Formula; Space group; Case; Functional; Result
CuBSe2; C2/m; at 300 K; r2SCAN; median heat-carrier speed in the least thermally conductive direction 1.2 km s⁻¹
O-form P2O5; -; at a temperature of 600 K; r2SCAN; median heat-carrier speed in the least thermally conductive direction 1.8 km s⁻¹
KMgSb; P4/nmm; at 300 K; r2SCAN+rVV10; "median group speed of heat-carrying modes in the direction of best heat conduction 1.6 km s⁻¹; median relaxation time of heat-carrying phonons along the highest-κ direction 16 ps"
Al4TiO8; C2/m; at 600 K; r2SCAN; "median group speed of heat-carrying modes in the direction of best heat conduction 4.0 km s⁻¹; median relaxation time of heat-carrying phonons along the highest-κ direction 1.6 ps"
CsVO3; Pbcm, orthorhombic; at a temperature of 300 K; r2SCAN; median phonon group velocity (heat-carrying modes) 2.4 km s⁻¹
PdSiSe3; C2/m, monoclinic; at a temperature of 600 K; r2SCAN+rVV10; "median group speed of heat-carrying modes in the direction of best heat conduction 2.2 km s⁻¹; median relaxation time of heat-carrying phonons along the highest-κ direction 7.1 ps"
La2OSeF2; P63/m; at 300 K; r2SCAN; "median heat-carrier speed in the least thermally conductive direction 1.3 km s⁻¹; median phonon lifetime (heat-carrying modes, minimum-κ direction) 24 ps"